Calculated properties

formula  symmetry  method  result
Ba2La2Sb3  I-4  r²SCAN  cell volume V (28 atoms) 1031 Å³
orthorhombic lanthanum indate  Pnma, orthorhombic  r²SCANh  cell volume V (20 atoms) 279.4 Å³
Mg6GeO8  Fm-3m  r²SCAN  cell volume V 589.8 Å³; number of formula units Z 4
Mg2Zn3S4Se  Imm2, orthorhombic  GGA-PBEsol  cell volume V (20 atoms) 422.7 Å³
Sc2Ir5GaB2  P4/mbm, tetragonal  r²SCAN  cell volume V 266.4 Å³; number of atoms in the cell 20
Ti4NiRh  P4/mmm, tetragonal  r²SCAN  cell volume V (Z = 1) 89.39 Å³
Sc5AlN6  P-6m2, hexagonal  PET-OMAD-S+D3(BJ) (machine-learned potential)  cell volume V (Z = 1) 148.4 Å³; volume per atom 12.37 Å³
CrNi4  I4/m  HSE06  cell volume V (10 atoms) 104.3 Å³
In3GaP4  P-43m, cubic  PET-OMAD-S (machine-learned potential)  cell volume V 192.2 Å³; number of atoms in the cell 8
Pb3CdS4  Pmmm, orthorhombic  r²SCAN+rVV10+SOC  cell volume V (Z = 1) 196.2 Å³
BaLuCuS2Se  Cmcm, orthorhombic  GGA-PBEsol  cell volume V 547.8 Å³; number of formula units Z 4
CaAuZn2Pb  I4mm, tetragonal  r²SCAN+SOC  cell volume V 220.3 Å³; number of atoms in the cell 10; volume per atom 22.03 Å³
rocksalt cadmium sulfide  -  r²SCAN+rVV10  cell volume V 160.0 Å³; number of atoms in the cell 8; volume per atom 20.00 Å³
zinc-blende SiGe  F-43m  GGA-PBE  cell volume V 176.8 Å³; number of formula units Z 4
B2Al5As4Bi3  R3m, rhombohedral  PET-OMat-S (machine-learned potential)  cell volume V (hexagonal axes, 42 atoms) 1026 Å³
Be2SnPbSb4  I-4  SCAN  cell volume V (16 atoms) 454.1 Å³; volume per atom 28.38 Å³
Ca4Fe4O11  P1, triclinic  r²SCAN  cell volume V (19 atoms) 216.6 Å³; volume per atom 11.40 Å³
HgMg3Se2Te2  R3m, rhombohedral  r²SCAN  cell volume V (hexagonal axes) 729.3 Å³; number of formula units Z 3
Ag2MgGeTe4  I-4, tetragonal  r²SCAN  cell volume V (Z = 2) 510.6 Å³
face-centered cubic platinum  -  revPBE  cell volume V 63.29 Å³; number of atoms in the cell 4; volume per atom 15.82 Å³
Cs2KRbTe4Se2  Cm, monoclinic  optPBE-vdW  cell volume V 840.3 Å³; number of atoms in the cell 20
hcp Cr  P63/mmc  LDA  cell volume V 22.35 Å³; number of atoms in the cell 2
Cu2ZnSnSeS3  P1, triclinic  rev-vdW-DF2  cell volume V (8 atoms) 170.4 Å³
Zr2InN  R3m  HSE06  cell volume V (hexagonal axes, 12 atoms) 207.9 Å³; volume per atom 17.33 Å³